rosiaite-type MnSb2O6, T/K = 600 | r²SCAN+U | third-order anharmonic force in classically sampled thermal configurations as a percent of the harmonic force: 18 | percentage contribution of four-phonon processes to the scattering of heat-carrying phonons: 10 | off-diagonal contribution to lattice thermal conductivity in percent: 7
Mg2Ge3O8 (space group C2/m), T/K = 300 | r²SCAN | third-order anharmonic force in classically sampled thermal configurations as a percent of the harmonic force: 13 | percentage contribution of four-phonon processes to the scattering of heat-carrying phonons: 2 | off-diagonal contribution to lattice thermal conductivity in percent: 3
Bi2Sr2O7 (space group Imma), T/K = 300 | r²SCAN | third-order anharmonic force in classically sampled thermal configurations as a percent of the harmonic force: 16 | percentage contribution of four-phonon processes to the scattering of heat-carrying phonons: 21 | off-diagonal contribution to lattice thermal conductivity in percent: 24
V3NbO8 (space group Cm), T/K = 600 | r²SCAN+U | third-order anharmonic force in classically sampled thermal configurations as a percent of the harmonic force: 23 | percentage contribution of four-phonon processes to the scattering of heat-carrying phonons: 13 | off-diagonal contribution to lattice thermal conductivity in percent: 21
LaEuI4 (space group C2/c), at 600 K | r²SCAN+rVV10 | third-order anharmonic force in classically sampled thermal configurations as a percent of the harmonic force: 30 | percentage contribution of four-phonon processes to the scattering of heat-carrying phonons: 12 | off-diagonal contribution to lattice thermal conductivity in percent: 33
Nb4Ag2O11 (space group Cc), T/K = 300 | r²SCAN | third-order anharmonic force in classically sampled thermal configurations as a percent of the harmonic force: 14 | percentage contribution of four-phonon processes to the scattering of heat-carrying phonons: 15 | off-diagonal contribution to lattice thermal conductivity in percent: 67
NbP (space group I41md), T/K = 600 | r²SCAN | third-order anharmonic force in classically sampled thermal configurations as a percent of the harmonic force: 18 | percentage contribution of four-phonon processes to the scattering of heat-carrying phonons: 4 | off-diagonal contribution to lattice thermal conductivity in percent: 1
SrSiB2O6 (space group R-3), T/K = 600 | r²SCAN | third-order anharmonic force in classically sampled thermal configurations as a percent of the harmonic force: 17 | percentage contribution of four-phonon processes to the scattering of heat-carrying phonons: 11 | off-diagonal contribution to lattice thermal conductivity in percent: 10